tetragonal C7Pa3Y2 in I4/mmm was studied in r2SCAN, where its density equals 8.54 g/cm³, its energy above competing phases equals 38 meV/atom, its cohesive energy equals 7.18 eV/atom and its states at Fermi level equals 0.47 per eV per atom.